Calculated properties

SrYPd$_{2}$(110) surface (P4/mmm, #123) by r2SCAN+rVV10 => surface energy σ 1.0 J/m²
TiMo$_{8}$(100) surface (C2/m, #12), 18.0 Å thin film by EAM (force field) => surface energy σ 2.8 J/m²
Ca$_{3}$Zn$_{2}$Sn$_{4}$(010) surface (C2/m, #12), outermost layer Ca$_{3}$Zn$_{2}$Sn$_{4}$, subsurface Ca$_{3}$Zn$_{2}$Sn$_{4}$ by r²SCAN => surface energy σ 0.8 J/m²
Zr$_{3}$Al(10$\bar{1}$0) surface (P6$_{3}$/mmc, #194) by r²SCAN => surface energy σ 1.9 J/m²
RuAuBe$_{2}$(111) surface (Fm$\bar{3}$m, #225) by r2SCAN+rVV10 => surface energy σ 3.0 J/m²
Ba$_{2}$La$_{2}$Ga$_{9}$Al$_{3}$Th$_{2}$N$_{18}$(100) surface (P1, #1) by GGA-PBEsol => surface energy σ 1.3 J/m²
BaCoO$_{2}$(10$\bar{1}$0) surface (P3$_{1}$21, #152), 11.5 Å thin film by r²SCAN (remark: doubtful: the cell isn't fully relaxed) => surface energy σ 0.8 J/m²
Ca$_{5}$Fe$_{6}$O$_{14}$(01$\bar{1}$5) surface (R$\bar{3}$, #148) by r²SCAN => surface energy σ 1.0 J/m²
Nb3Mo3AlSn (R3), (12-32) surface by r²SCAN => surface energy σ 2.5 J/m²
CoPtCu(110) surface (P4mm, #99), 7.6 Å thin film by EAM (force field) => surface energy σ 2.3 J/m²
Cu3MnS4 (I-42m), (101) surface, ending in half a plane of Cu over S, Cu, S and Mn by r²SCAN => surface energy σ 0.6 J/m²
Nb3V2Mn7 (P4/mmm), (101) surface by r²SCAN => surface energy σ 2.1 J/m²
TiWN$_{2}$(10$\bar{1}$1) surface (P$\bar{6}$m2, #187) by r²SCAN => surface energy σ 2.7 J/m²
Y$_{3}$InO$_{6}$(0001) surface (R$\bar{3}$, #148) by r²SCAN => surface energy σ 1.4 J/m²
InSn$_{2}$S$_{4}$(100) surface (C2/m, #12) by r2SCAN+rVV10 => surface energy σ 0.2 J/m²
RbBeNbO$_{4}$(10$\bar{1}$0) surface (P31c, #159) by r²SCAN => surface energy σ 1.2 J/m²
Sc4O4SeS2 (Amm2), (113) surface by r²SCAN => surface energy σ 0.9 J/m²
CuAu-ordered InAlAs$_{2}$(110) surface by r2SCAN+rVV10 => surface energy σ 1.1 J/m²
Sc$_{2}$O$_{3}$(011) surface (Pna2$_{1}$, #33) by r²SCAN => surface energy σ 1.4 J/m²
Sr$_{2}$RuTaO$_{6}$(11$\bar{1}$) surface (C2/m, #12) by r²SCAN => surface energy σ 1.3 J/m²
InAlSb$_{2}$(112) surface (P$\bar{4}$m2, #115) by r2SCAN+rVV10 => surface energy σ 0.6 J/m²
CdSb$_{2}$(010) surface (Pna2$_{1}$, #33), outermost layer Sb, subsurface Cd by r2SCAN+rVV10 => surface energy σ 0.6 J/m²
YInSnBr$_{6}$(11$\bar{2}$0) surface (P312, #149), 3.7 Å thin film by LDA (remark: doubtful: it includes the strain energy of another functional's geometry) => surface energy σ 0.3 J/m²
Sc$_{4}$CoGe$_{8}$(112) surface (Pmm2, #25), ISPIN = 1 by r²SCAN => surface energy σ 1.1 J/m²